First-principles data

When NOF [P212121, #19] is calculated with r²SCAN + spin-orbit coupling, the spin splitting ΔEVB is 0.00 meV and the spin-splitting energy ΔE (CB) is 0.00 meV.
We ran r2SCAN on low-temperature Mn4Al11 (remark: metallic, and in good metals electrons carry most of the heat) and found that its Pugh's ratio B/G is 1.17, its longitudinal sound velocity vL is 7.01 km/s, its shear wave velocity is 4.43 km/s, its vm is 4.87 km/s, its Debye temperature is 599 K and its minimum lattice thermal conductivity κ_min is 1.5 W/(m K).
We ran SevenNet-l3i5 (machine-learned potential) on Ca2TaNb3Ru6 [I4mm, #107] and found that its B0 is 127 GPa.
We ran r2SCAN on CaFeRuSi2 [I-4m2] and found that its volume-normalized absorption cross section of a small nanosphere in water (400–700 nm) is 16 μm²/μm³ and its volume-normalized absorption cross section of a small nanosphere in water (700–1350 nm) is 5.9 μm²/μm³.
We ran r²SCAN with HSE06 band edges on the Sr vacancy (V(Sr)) in Sr4O(SeO3)Se2 [Pm, #6] (Wyckoff position 2c at (0.75, 0.28, 0.5), growth conditions giving the defect its lowest formation energy) (remark: further charges may be stable) and found that its energy of defect formation with the Fermi level at the gap centre is 1.02 eV.
We ran r²SCAN+rVV10 on a film of ZnGeN2(010) on WO3(001) and found that its interfacial work of separation is 0.742 J/m2, its shortest interatomic distance across the interface is 1.90 Å and its potential step due to the interface dipole is -0.0174 eV.
We ran r2SCAN on Sr3CuAg2 [Pnma] and found that its distance between the nearest copper and silver atoms is 2.68 Å and its distance between the nearest strontium and copper atoms is 3.18 Å.
When BaPtGe2Si [I4mm, #107] is calculated with r2SCAN, the volume-normalized absorption cross section of a small nanosphere in water (400–700 nm) is 14 μm²/μm³ and the volume-normalized absorption cross section of a small nanosphere in water (700–1350 nm) is 6.3 μm²/μm³.
We ran r2SCAN on CeDyN2 [R-3m, #166] and found that its V/N is 15 Å³ per atom.
We ran AM05 on AlGaTe2 [P4/nmm, #129] ((001)-plane biaxial strain: -1.5%) and found that its computed E_gap is 0.0 eV.
We ran r²SCAN+rVV10 on La4SiBiTe2 [P2/m, #10] and found that its unscreened Drude ħω_p is 3.02 eV, its minimum unscreened ħω_p over polarizations is 2.95 eV, its lowest plasmon frequency is 0.82 eV, its width of the transparent region above the plasmon frequency is 0.14 eV, its solar absorptance of an opaque sample is 65 % and its daylight transmittance of a 10 nm film is 45 %.
When Mo2C in contact with GaAs(100) is calculated with r2SCAN, the γ_int is 1.79 J/m2.